DFT results

Within r2SCAN meta-GGA, V₂FeNi in P4/mmm is found to have a mean interband ε2 from 800 to 2500 nm of 33.
Rh₇In₃ in C2/m was studied in r2SCAN meta-GGA, where its mean interband ε2 from 800 to 2500 nm equals 65.
Ti₂SiP₃ in P-4m2 was studied in r2SCAN meta-GGA, where its mean interband ε2 from 800 to 2500 nm equals 17.
TiRh₃Al₂ in P4/mmm was studied in r2SCAN meta-GGA, where its mean interband ε2 from 800 to 2500 nm equals 26.
Within r2SCAN meta-GGA, Ni₃Pt₄Si in I4/mmm is found to have a mean interband ε2 from 800 to 2500 nm of 48.
Ru₂MnSi in P4/mmm was studied in r2SCAN meta-GGA, where its mean interband ε2 from 800 to 2500 nm equals 27.
Hf5In4Al in P4/mmm was studied in r2SCAN meta-GGA, where its mean interband ε2 from 800 to 2500 nm equals 23.
Within r2SCAN meta-GGA, LaRu2Ge2B in P4/mmm is found to have a mean interband ε2 from 800 to 2500 nm of 22.
Sc₂AsS in R-3m was studied in r2SCAN meta-GGA, where its mean interband ε2 from 800 to 2500 nm equals 1.3.
Within r2SCAN meta-GGA, ZrNb₂Rh₅ in Pbam is found to have a mean interband ε2 from 800 to 2500 nm of 47.
Y₃ZnAl₃Ge₂ in P-62m was studied in r2SCAN meta-GGA, where its mean interband ε2 from 800 to 2500 nm equals 25.
La₂Ir₃Ga₅ in Ibam was studied in r2SCAN meta-GGA, where its mean interband ε2 from 800 to 2500 nm equals 31.
Within r2SCAN meta-GGA, PdAg6Au2 in C2/m is found to have a mean interband ε2 from 800 to 2500 nm of 15.
Ti4VCo5 in P4/mmm was studied in r2SCAN meta-GGA, where its mean interband ε2 from 800 to 2500 nm equals 20.
Within r2SCAN meta-GGA, NiRh4Ga3 in R-3m is found to have a mean interband ε2 from 800 to 2500 nm of 29.
Within r2SCAN meta-GGA, Nd2Co3Al9 in Cmcm is found to have a mean interband ε2 from 800 to 2500 nm of 19.
Within r2SCAN meta-GGA, HfZrGe₄ in Amm2 is found to have a mean interband ε2 from 800 to 2500 nm of 35.
Within r2SCAN meta-GGA, TbNiAl4 in Cmcm is found to have a mean interband ε2 from 800 to 2500 nm of 37.
HfAsS in Immm was studied in r2SCAN meta-GGA, where its mean interband ε2 from 800 to 2500 nm equals 9.3.
Nb₂Ru₃In₂ in R-3m was studied in r2SCAN meta-GGA, where its mean interband ε2 from 800 to 2500 nm equals 26.
La₂Cu₄AlSi₃ in P-4m2 was studied in r2SCAN meta-GGA, where its mean interband ε2 from 800 to 2500 nm equals 23.
HfZrBiAs in P-6m2 was studied in r2SCAN meta-GGA, where its mean interband ε2 from 800 to 2500 nm equals 34.
TaNiRhCu in I-4m2 was studied in r2SCAN meta-GGA, where its mean interband ε2 from 800 to 2500 nm equals 21.
Within r2SCAN meta-GGA, CoIrTe6 in R-3 is found to have a mean interband ε2 from 800 to 2500 nm of 37.